DFT results

We ran HSE06, on the structure from r²SCAN on Ge1 Ni1 O3 (R-3) and found that its electronic permittivity is 4.06.
When the (110) surface of rock-salt LaP (Fm-3m) (outermost layer LaP, subsurface LaP) is calculated with r²SCAN+rVV10, the outer atoms move out from slab middle (La) is -0.14 Å and the outer atoms move out from slab middle (P) is -0.10 Å.
We ran r²SCAN with HSE06 band edges on antisite arsenic on the phosphorus sublattice in As1 Cd1 P1 Si1 (Cc) (Δμ at the growth limit of lowest defect ΔHf) and found that its formation energy with Fermi level at valence band top (charge +1) is 0.50 eV and its formation energy with Fermi level at valence band top (charge 0) is 0.02 eV.
We ran r2SCAN on the (110) surface of filled skutterudite BaRu4Sb12 (outermost layer a half-occupied layer of Sb, subsurface Sb) and found that its work function is 4.7 eV.
We ran r2SCAN on Co2 La1 Ti2 (I4/mmm) and found that its bulk modulus is 110 GPa.
When In1 Pt2 Sn1 Sr1 (P4/nmm) is calculated with r2SCAN, the formation energy is -0.8 eV/atom.
We ran r2SCAN on Cs3 Na1 Np2 O9 (P-3m1) and found that its field gradient Vzz (Na) is -0.28 ×10²¹ V/m², its field gradient's asymmetry (Na) is 0.00, its quadrupole coupling size (Na) is 0.693 MHz, its highest NQR line (Na) is 0.346 MHz, its field gradient Vzz (Np) is 24.1 ×10²¹ V/m² and its field gradient's asymmetry (Np) is 0.00.
We ran HSE06 on Al1 C1 N1 Si1 (P3m1) and found that its electronic permittivity is 5.26, its refractive index is 2.29, its birefringence is 0.004, its reflectance below the gap is 0.154 and its electronic polarisability is 5.82 Å³ per formula unit.
We ran r²SCAN with HSE06 band edges on a tin-site vacancy in Ge1 O8 Sn3 (Immm) (4f site at (0.25, 0.5, 0), at the chemical potential limit giving the lowest defect formation energy) and found that its formation energy with Fermi level at valence band top (charge 0) is 8.42 eV, its formation energy with Fermi level at valence band top (charge -1) is 10.27 eV and its formation energy with Fermi level at valence band top (charge -4) is 16.78 eV.
We ran r²SCAN+U+rVV10 on As1 Cl6 Cu2 (C2/c) and found that its quadrupole coupling size (As) is 89.7 MHz and its highest NQR line (As) is 47.5 MHz.
When Co2 Ni1 Zn1 (P4mm) is calculated with r2SCAN, the nearest neighbours (Co–Co) is 2.44 Å, the nearest neighbours (Co–Ni) is 2.46 Å and the nearest neighbours (Ni–Zn) is 2.53 Å.
We ran r²SCAN+rVV10 on a film of cubic TaN(100) on chalcopyrite AgInTe2(001) and found that its shortest distance across is 2.79 Å and its interface dipole is -2.29 eV.
When Mg2 Se4 Si1 (P-3m1) is calculated with PBEsol, the bulk modulus is 46 GPa.
We ran PET-MAD-S 1.6 (machine-learned potential) on Ti4NbMo3C4 (R3m) (remark: doubtful: the cell is unstable against strain in DFT) and found that its shear modulus (Hill average) is 81.95 GPa, its Young's modulus (Hill average) is 215.9 GPa, its elastic constant C11 is 319.9 GPa, its elastic constant C12 is 143.7 GPa, its elastic constant C13 is 122.7 GPa and its elastic constant C33 is 352.1 GPa.
We ran r2SCAN on Nb1 P1 Rh1 (P-62m) and found that its plasma frequency is 2.27 eV, its rms Fermi velocity is 2.53 ×10⁵ m/s, its resistivity times mean free path is 26.5 ×10⁻¹⁶ Ω m², its lowest plasma frequency is 2.15 eV, its highest plasma frequency is 2.50 eV and its resistivity times mean free path along best axis is 23.7 ×10⁻¹⁶ Ω m².
When Au1 In2 Ti3 (P4/mmm) is calculated with r2SCAN, the density is 8.51 g/cm³.